Task: estimate the r²SCAN+U result for KNiFe(PO4)2 (P21/c).
Answer: V/N 12.7 Å³/atom

Task: estimate the r²SCAN with HSE06 band edges result for Ti-site vanadium in rutile titanium(IV) oxide.
Answer: (1+/0) CTL above the VBM 1.82 eV, (1+/0) CTL below the CBM 1.56 eV, (0/1-) CTL above the VBM 2.31 eV, (0/1-) CTL below the CBM 1.07 eV, (1-/2-) CTL above the VBM 2.86 eV and (1-/2-) CTL below the CBM 0.52 eV

Task: estimate the HSE06 result for alpha-selenious anhydride.
Answer: theoretical band gap 5.07 eV

Task: estimate the mTASK result for C6H4N2O (P21/c) (pressurized to 2 GPa) (remark: doubtful).
Answer: hole effective mass (harmonic mean over directions) 3.848 m₀